TiTa$_{3}$B$_{4}$ (010) [No. 25], top layer TiTaB$_{2}$, then Ta$_{2}$B$_{2}$
functional: r²SCAN
WF: 4.05 eV

Cu2O [Pn-3m], +0.75% uniaxial strain along [111]
functional: optB88-vdW
strain energy per atom: -0.044 meV/atom
stress along the uniaxial loading direction (positive for tension): -0.160 GPa

ZnMoN$_{2}$ [No. 186], holes
functional: HSE06 + spin-orbit coupling
peak thermoelectric power factor per relaxation time at 300 K: 2.9 ×10¹⁰ W/(m K² s)

Sr$_{2}$RhPt$_{3}$As$_{4}$ [No. 115]
functional: r²SCAN
absorptive part of the interband relative permittivity at 3 eV: 8.2
absorptive part of the interband relative permittivity at 5 eV: 6.6

interfacial boron impurity on silicon lattice sites, CoSi$_{2}$(110) on Si(110), 1.59×10¹⁴ per cm²
functional: r²SCAN
remark: another sort of site lies lower; the Fermi level reaches a band edge; an idealized interface; this method failed its lab check
electron Schottky barrier height: 0.75 eV
SBH for holes: 0.03 eV

YPd$_{2}$Ga [No. 62]
functional: r²SCAN
Y 4d orbital occupancy per atom: 1.9
occupied Y 4d band center relative to the Fermi level: -2.50 eV
Pd 4d orbital occupancy per atom: 9.3
occupied Pd 4d band center relative to the Fermi level: -3.26 eV
Ga 4s orbital occupancy per atom: 1.2
occupied Ga 4s band center relative to the Fermi level: -6.95 eV

Ti$_{5}$Pt$_{6}$Zn [No. 71]
functional: r²SCAN
main component V$_{zz}$ of the EFG tensor at Zn: -0.83 ×10²¹ V/m²
asymmetry parameter η of the Zn EFG tensor: 0.90
magnitude of C$_{Q}$(Zn): 2.46 MHz
frequency of the uppermost Zn NQR line: 0.661 MHz

La$_{3}$PAs$_{2}$ [No. 71]
functional: GGA-PBEsol
frequency of the lowest Γ-point optical mode (negative values denote imaginary frequencies): 94.83 cm-1